* Ni₂RhPt₈ (C2/m, #12): DFT (r2SCAN) energy above hull 18 meV/atom, cohesive energy 5.54 eV/atom, states at Fermi level 1.07 per eV per atom, unenhanced Sommerfeld coefficient 27.6 mJ/(mol K²), density 18.56 g/cm³, formation energy with spin-orbit coupling -0.056 eV/atom
* Ba₆Mg₅Zn (Cmmm, #65): DFT (r2SCAN) energy above hull 37 meV/atom, cohesive energy 1.91 eV/atom, states at Fermi level 0.81 per eV per atom, unenhanced Sommerfeld coefficient 22.9 mJ/(mol K²), density 3.45 g/cm³
* Gd₂GaGe (Amm2, #38): DFT (r2SCAN) energy above hull 0.0 meV/atom, cohesive energy 4.57 eV/atom, states at Fermi level 0.36 per eV per atom, unenhanced Sommerfeld coefficient 3.36 mJ/(mol K²), density 7.96 g/cm³
* Ba2AuIn3Sn4 (P-4m2): DFT (r2SCAN) energy above hull 64 meV/atom, cohesive energy 3.24 eV/atom, states at Fermi level 0.32 per eV per atom, unenhanced Sommerfeld coefficient 7.5 mJ/(mol K²), density 7.10 g/cm³, formation energy with spin-orbit coupling -0.473 eV/atom
* Y₆SnGe₂Te₃ (C2/m, #12): r2SCAN+rVV10 energy above hull 12 meV/atom, cohesive energy 5.14 eV/atom, states at Fermi level 0.13 per eV per atom, unenhanced Sommerfeld coefficient 3.7 mJ/(mol K²), density 5.78 g/cm³, formation energy with spin-orbit coupling -1.374 eV/atom
* CaAg₂Ga₅ (Immm, #71): DFT (r2SCAN) energy above hull 90 meV/atom, cohesive energy 2.93 eV/atom, states at Fermi level 0.25 per eV per atom, unenhanced Sommerfeld coefficient 4.72 mJ/(mol K²), density 6.47 g/cm³
* ScMg₂Pd₅ (I4/mmm, #139): DFT (r2SCAN) energy above hull 33 meV/atom, cohesive energy 4.25 eV/atom, states at Fermi level 0.32 per eV per atom, unenhanced Sommerfeld coefficient 5.92 mJ/(mol K²), density 8.29 g/cm³
* Ti₂Nb₂Mo₃ (C2/m, #12): DFT (r2SCAN) energy above hull 4 meV/atom, cohesive energy 5.70 eV/atom, states at Fermi level 0.96 per eV per atom, unenhanced Sommerfeld coefficient 15.89 mJ/(mol K²), density 8.21 g/cm³